{"formula": "Ni8RhS8", "sg": "Fm-3m", "xc": "DFT (r2SCAN)", "remark": "metallic, and in good metals electrons carry most of the heat", "B/G": 2.42, "longitudinal sound velocity vL [km/s]": 5.93, "S-wave velocity VS [km/s]": 3.06, "mean acoustic wave velocity [km/s]": 3.43, "θD [K]": 416, "minimum lattice thermal conductivity [W/mK]": 1.1}
{"formula": "V5S6", "sg": "#163", "xc": "DFT (r2SCAN)", "B/G": 1.35, "longitudinal sound velocity vL [km/s]": 6.62, "S-wave velocity VS [km/s]": 4.04, "mean acoustic wave velocity [km/s]": 4.46, "θD [K]": 524, "minimum lattice thermal conductivity [W/mK]": 1.3}
{"formula": "Rh2IrPt2", "sg": "Immm", "xc": "DFT (r2SCAN)", "remark": "metallic, and in good metals electrons carry most of the heat", "B/G": 2.11, "longitudinal sound velocity vL [km/s]": 5.17, "S-wave velocity VS [km/s]": 2.78, "mean acoustic wave velocity [km/s]": 3.11, "θD [K]": 380, "minimum lattice thermal conductivity [W/mK]": 1.0}
{"formula": "Sr2NiHfO6", "sg": "Fm-3m", "xc": "r2SCAN+U", "B/G": 1.59, "longitudinal sound velocity vL [km/s]": 6.86, "S-wave velocity VS [km/s]": 4.01, "mean acoustic wave velocity [km/s]": 4.45, "θD [K]": 579, "minimum lattice thermal conductivity [W/mK]": 1.6}
{"formula": "SrRhSn2", "sg": "#63", "xc": "DFT (r2SCAN)", "remark": "metallic, and in good metals electrons carry most of the heat", "B/G": 1.94, "longitudinal sound velocity vL [km/s]": 3.79, "S-wave velocity VS [km/s]": 2.09, "mean acoustic wave velocity [km/s]": 2.33, "θD [K]": 239, "minimum lattice thermal conductivity [W/mK]": 0.53}
{"formula": "CuP4S3I", "sg": "#64", "xc": "r2SCAN+rVV10", "B/G": 1.60, "longitudinal sound velocity vL [km/s]": 2.98, "S-wave velocity VS [km/s]": 1.74, "mean acoustic wave velocity [km/s]": 1.93, "θD [K]": 199, "minimum lattice thermal conductivity [W/mK]": 0.43}
{"formula": "LaYCu2O2Se2", "sg": "#99", "xc": "DFT (r2SCAN)", "B/G": 2.65, "longitudinal sound velocity vL [km/s]": 4.44, "S-wave velocity VS [km/s]": 2.22, "mean acoustic wave velocity [km/s]": 2.50, "θD [K]": 287, "minimum lattice thermal conductivity [W/mK]": 0.74}
{"formula": "hafnium ditelluride (HfTe2)", "sg": "#166", "xc": "r2SCAN+rVV10", "remark": "metallic, and in good metals electrons carry most of the heat", "B/G": 1.77, "longitudinal sound velocity vL [km/s]": 2.44, "S-wave velocity VS [km/s]": 1.38, "mean acoustic wave velocity [km/s]": 1.54, "θD [K]": 145, "minimum lattice thermal conductivity [W/mK]": 0.29}
{"formula": "SrFe3Ge2", "sg": "P63/mmc", "xc": "DFT (r2SCAN)", "remark": "metallic, and in good metals electrons carry most of the heat", "B/G": 1.63, "longitudinal sound velocity vL [km/s]": 4.84, "S-wave velocity VS [km/s]": 2.82, "mean acoustic wave velocity [km/s]": 3.12, "θD [K]": 357, "minimum lattice thermal conductivity [W/mK]": 0.86}
{"formula": "TmZrSb", "sg": "#139", "xc": "DFT (r2SCAN)", "remark": "metallic, and in good metals electrons carry most of the heat", "B/G": 1.92, "longitudinal sound velocity vL [km/s]": 4.05, "S-wave velocity VS [km/s]": 2.25, "mean acoustic wave velocity [km/s]": 2.50, "θD [K]": 256, "minimum lattice thermal conductivity [W/mK]": 0.56}
{"formula": "Zr2SnGeTe2", "sg": "P-4m2", "xc": "DFT (r2SCAN)", "remark": "metallic, and in good metals electrons carry most of the heat", "B/G": 1.53, "longitudinal sound velocity vL [km/s]": 4.76, "S-wave velocity VS [km/s]": 2.81, "mean acoustic wave velocity [km/s]": 3.11, "θD [K]": 325, "minimum lattice thermal conductivity [W/mK]": 0.71}
{"formula": "CaPtAuAl2", "sg": "#129", "xc": "DFT (r2SCAN)", "remark": "metallic, and in good metals electrons carry most of the heat", "B/G": 4.69, "longitudinal sound velocity vL [km/s]": 3.96, "S-wave velocity VS [km/s]": 1.62, "mean acoustic wave velocity [km/s]": 1.83, "θD [K]": 202, "minimum lattice thermal conductivity [W/mK]": 0.55}
{"formula": "Hf2CuZn3", "sg": "Pmm2", "xc": "DFT (r2SCAN)", "remark": "metallic, and in good metals electrons carry most of the heat", "B/G": 1.85, "longitudinal sound velocity vL [km/s]": 4.53, "S-wave velocity VS [km/s]": 2.54, "mean acoustic wave velocity [km/s]": 2.83, "θD [K]": 333, "minimum lattice thermal conductivity [W/mK]": 0.84}
{"formula": "ferrous chloride (FeCl2)", "sg": "#12", "xc": "r2SCAN+U+rVV10", "B/G": 2.61, "longitudinal sound velocity vL [km/s]": 3.49, "S-wave velocity VS [km/s]": 1.76, "mean acoustic wave velocity [km/s]": 1.97, "θD [K]": 211, "minimum lattice thermal conductivity [W/mK]": 0.50, "experiment": "FeCl2 (R-3m): Debye temperature 210 K (effective value, from Fe-57 recoil-free fraction, Mössbauer Debye-Waller factor)"}
{"formula": "CuSb3(PO4)6", "sg": "#146", "xc": "DFT (r2SCAN)", "B/G": 1.46, "longitudinal sound velocity vL [km/s]": 6.09, "S-wave velocity VS [km/s]": 3.64, "mean acoustic wave velocity [km/s]": 4.03, "θD [K]": 512, "minimum lattice thermal conductivity [W/mK]": 1.4}
{"formula": "YPtCuAl2", "sg": "#107", "xc": "DFT (r2SCAN)", "remark": "metallic, and in good metals electrons carry most of the heat", "B/G": 3.55, "longitudinal sound velocity vL [km/s]": 4.63, "S-wave velocity VS [km/s]": 2.10, "mean acoustic wave velocity [km/s]": 2.36, "θD [K]": 270, "minimum lattice thermal conductivity [W/mK]": 0.72}
{"formula": "HfCuAl", "sg": "#74", "xc": "DFT (r2SCAN)", "remark": "metallic, and in good metals electrons carry most of the heat", "B/G": 1.60, "longitudinal sound velocity vL [km/s]": 5.15, "S-wave velocity VS [km/s]": 3.00, "mean acoustic wave velocity [km/s]": 3.33, "θD [K]": 395, "minimum lattice thermal conductivity [W/mK]": 0.99}
{"formula": "ScPdP", "sg": "#62", "xc": "DFT (r2SCAN)", "remark": "metallic, and in good metals electrons carry most of the heat", "B/G": 1.95, "longitudinal sound velocity vL [km/s]": 6.20, "S-wave velocity VS [km/s]": 3.42, "mean acoustic wave velocity [km/s]": 3.81, "θD [K]": 453, "minimum lattice thermal conductivity [W/mK]": 1.2}
{"formula": "Sr4Ni3C5", "sg": "C2/m", "xc": "DFT (r2SCAN)", "remark": "metallic, and in good metals electrons carry most of the heat", "B/G": 2.51, "longitudinal sound velocity vL [km/s]": 4.97, "S-wave velocity VS [km/s]": 2.54, "mean acoustic wave velocity [km/s]": 2.84, "θD [K]": 325, "minimum lattice thermal conductivity [W/mK]": 0.82}
{"formula": "CeCo4B4-type HoRh4B4", "xc": "DFT (r2SCAN)", "remark": "metallic, and in good metals electrons carry most of the heat", "B/G": 2.41, "longitudinal sound velocity vL [km/s]": 6.22, "S-wave velocity VS [km/s]": 3.21, "mean acoustic wave velocity [km/s]": 3.60, "θD [K]": 474, "minimum lattice thermal conductivity [W/mK]": 1.4, "experiment": "longitudinal speed of sound 5.4 km/s (polycrystal, ultrasonic pulse echo)"}
{"formula": "Sr3Cu4Zn4", "sg": "#71", "xc": "DFT (r2SCAN)", "remark": "metallic, and in good metals electrons carry most of the heat", "B/G": 3.36, "longitudinal sound velocity vL [km/s]": 3.65, "S-wave velocity VS [km/s]": 1.69, "mean acoustic wave velocity [km/s]": 1.90, "θD [K]": 204, "minimum lattice thermal conductivity [W/mK]": 0.51}
{"formula": "CaScPdPt", "sg": "F-43m", "xc": "DFT (r2SCAN)", "remark": "metallic, and in good metals electrons carry most of the heat", "B/G": 3.21, "longitudinal sound velocity vL [km/s]": 4.11, "S-wave velocity VS [km/s]": 1.93, "mean acoustic wave velocity [km/s]": 2.17, "θD [K]": 242, "minimum lattice thermal conductivity [W/mK]": 0.62}
{"formula": "TiFeRuAl", "sg": "#216", "xc": "DFT (r2SCAN)", "remark": "metallic, and in good metals electrons carry most of the heat", "B/G": 1.70, "longitudinal sound velocity vL [km/s]": 6.70, "S-wave velocity VS [km/s]": 3.85, "mean acoustic wave velocity [km/s]": 4.28, "θD [K]": 536, "minimum lattice thermal conductivity [W/mK]": 1.4}
{"formula": "Er2Zn17", "sg": "#166", "xc": "DFT (r2SCAN)", "remark": "metallic, and in good metals electrons carry most of the heat", "B/G": 1.54, "longitudinal sound velocity vL [km/s]": 4.69, "S-wave velocity VS [km/s]": 2.77, "mean acoustic wave velocity [km/s]": 3.07, "θD [K]": 368, "minimum lattice thermal conductivity [W/mK]": 0.92}